Simulation summary

## TlCuSnN2 [P-4m2]
PBEsol results
unit cell volume (5 atoms): 88.24 Å³

## SiGe [P-3m1]
Tersoff (force field) results
unit cell volume: 85.08 Å³
number of atoms in the cell: 4

## Ba2TeBr2 [P-3m1]
r2SCAN+rVV10 results
unit cell volume: 198.6 Å³
number of atoms in the cell: 5
volume per atom: 39.71 Å³

## B4As3P [P-43m]
MACE-MPA-0 (machine-learned potential) results
unit cell volume (Z = 1): 106.3 Å³

## SiTe3 [P21/c]
r2SCAN+rVV10 results
unit cell volume (Z = 4): 555.5 Å³

## HfVSi [I4/mmm]
r2SCAN results
unit cell volume (Z = 4): 191.0 Å³
volume per atom: 15.92 Å³

## Be2HgZnS4 [Cm]
HSE06 results
unit cell volume: 293.3 Å³
number of formula units Z: 2
volume per atom: 18.33 Å³

## SrAu2Al2 [P4/nmm]
r2SCAN results
unit cell volume: 212.4 Å³
number of atoms in the cell: 10

## LiInAg6O4 [R-3m]
MACE-MPA-0 (machine-learned potential) results
unit cell volume (hexagonal axes): 670.8 Å³
number of atoms in the cell: 36

## CaTiIr2Si [I-4m2]
r2SCAN results
unit cell volume: 179.5 Å³
number of atoms in the cell: 10

## TaRe [P4/nmm]
PBE results
unit cell volume (4 atoms): 65.84 Å³

## LaMn2Sb2 [P-3m1]
AM05+U results
unit cell volume: 123.7 Å³
number of atoms in the cell: 5

## Cd2Sn2S2TeSe [Pmm2]
PBE results
unit cell volume: 413.0 Å³
number of atoms in the cell: 16
volume per atom: 25.81 Å³

## ZrOTe [P4/nmm]
r2SCAN results
unit cell volume: 124.3 Å³
number of atoms in the cell: 6

## Mn8Sb16O33 [P1]
r2SCAN+U results
unit cell volume: 922.3 Å³
number of atoms in the cell: 57

## Al2SeS [R3m]
rev-vdW-DF2 results
unit cell volume (hexagonal axes): 280.8 Å³
number of atoms in the cell: 12